DFT results

Within PET-OMAD-S (machine-learned potential), ScNi2Ga (Fm-3m, no. 225) is found to have a conventional cell volume (16 atoms) of 211.7 Å³ and a volume per atom of 13.23 Å³.

Sn2SSe3 (P-6m2) was studied in PBE+D3(BJ) (remark: doubtful: it relaxed to a cell whose proportions differ from the given one's by over 8%), where its unit-cell volume equals 282.2 Å³ and its number of formula units Z equals 2.

Ga2Al2NP3 (P3m1, no. 156) was studied in LAK, where its conventional cell volume equals 145.9 Å³ and its number of atoms in the cell equals 8.

Within r2SCAN, Hg2PbSSe2 (P3m1) is found to have a cell volume V (Z = 2) of 376.7 Å³.

K3Zn6N5 (P63/mmc, no. 194) was studied in r2SCAN+rVV10, where its unit cell volume equals 650.4 Å³, its number of formula units Z equals 2 and its volume per atom equals 23.23 Å³.

HfBi2 (P4/nmm, no. 129) was studied in PBEsol, where its unit-cell volume (6 atoms) equals 157.9 Å³.

MgZn3Fe8O16 (P-4m2, no. 115) was studied in PBE+U, where its cell volume (28 atoms) equals 311.1 Å³ and its volume per atom equals 11.11 Å³.

Within r2SCAN+rVV10, RuCo2CuRh2Al6 (Pmm2) is found to have a volume of the unit cell (12 atoms) of 149.9 Å³.

HfNiSi3 (Cmmm, no. 65) was studied in r2SCAN, where its unit-cell volume (Z = 4) equals 293.9 Å³ and its volume per atom equals 14.69 Å³.

NaAgF2 (P63/mmc) was studied in HSE06, where its unit-cell volume equals 110.2 Å³ and its number of atoms in the cell equals 8.

Within r2SCAN+rVV10, Na2Sr6Ni (Fm-3m, no. 225) is found to have a conventional cell volume of 1660 Å³ and a number of formula units Z of 4.

ZnSnF4 (C2/c, no. 15) was studied in r2SCAN, where its unit cell volume equals 337.7 Å³ and its number of formula units Z equals 4.

HfZr2W3N6 (P3, no. 143) was studied in PBEsol, where its unit cell volume equals 136.9 Å³ and its number of atoms in the cell equals 12.

PtCuZn4 (C2/m, no. 12) was studied in PET-OMAD-S (machine-learned potential), where its volume of the conventional unit cell equals 160.1 Å³ and its number of atoms in the cell equals 12.

MnFePd3Co3 (P2/m, no. 10) was studied in PET-OMat-S (machine-learned potential), where its unit cell volume (Z = 1) equals 105.2 Å³.

Within MACE-MPA-0 (machine-learned potential), LiScNiSi (F-43m, no. 216) is found to have a unit cell volume of 214.0 Å³ and a number of atoms in the cell of 16.